First-principles data

1. Ni(SCN)2 (nickel thiocyanate) (C2/m, No. 12): r2SCAN+rVV10 E_above_hull 313 meV atom⁻¹, cohesive energy 5.05 eV atom⁻¹, ρ 2.66 g/cm³
2. Au2Se (Pn-3m, No. 224): r2SCAN+rVV10 E_above_hull 166 meV atom⁻¹, cohesive energy 3.34 eV atom⁻¹, ρ 9.43 g/cm³, E_form (SOC) 0.145 eV atom⁻¹
3. La5Y11O24 (P1, No. 1): r2SCAN E_above_hull 24 meV atom⁻¹, cohesive energy 7.12 eV atom⁻¹, ρ 5.34 g/cm³
4. SrYF5 (P4/mmm, No. 123): r2SCAN E_above_hull 59 meV atom⁻¹, cohesive energy 5.82 eV atom⁻¹, ρ 4.96 g/cm³
5. K3Sc3SnS8 (R-3m): r2SCAN E_above_hull 3 meV atom⁻¹, cohesive energy 4.50 eV atom⁻¹, ρ 2.84 g/cm³, E_form (SOC) -1.731 eV atom⁻¹
6. Cs3CoI5 (Pnma, No. 62): r2SCAN+U+rVV10 E_above_hull 0.0 meV atom⁻¹, ρ 4.37 g/cm³, E_form (SOC) -1.313 eV atom⁻¹
7. NaVH3BP2O10 (C2/c, No. 15): r2SCAN+U E_above_hull 0.0 meV atom⁻¹, ρ 2.92 g/cm³
8. C10H14B2Cl4CuN2O4 (P-1, No. 2): r2SCAN+rVV10 E_above_hull 187 meV atom⁻¹, cohesive energy 4.71 eV atom⁻¹, ρ 1.93 g/cm³
9. AsI3 (arsenic triiodide) (P-31m, No. 162): r2SCAN+rVV10 E_above_hull 10 meV atom⁻¹, cohesive energy 2.04 eV atom⁻¹, ρ 5.07 g/cm³, E_form (SOC) -0.181 eV atom⁻¹; vs experimental value: AsI3 (D0_5, trigonal, R-3): formation enthalpy = -58.2 kJ/mol (298 K); AsI3 (R-3): cohesive energy = 1.76 eV per atom (heats of formation); AsI3 (hexagonal, R-3): density = 4.73 g/cm³ (298 K)
10. Li4CrO5 (C2/c): r2SCAN E_above_hull 22 meV atom⁻¹, cohesive energy 4.47 eV atom⁻¹, ρ 2.82 g/cm³
11. Mn3(AsO4)2 (manganese(II) arsenate) (P21/c, No. 14): r2SCAN+U E_above_hull 10 meV atom⁻¹, ρ 4.29 g/cm³
12. CaS2O7 (calcium pyrosulfate) (P-1, No. 2): r2SCAN E_above_hull 0.0 meV atom⁻¹, cohesive energy 4.71 eV atom⁻¹, ρ 2.13 g/cm³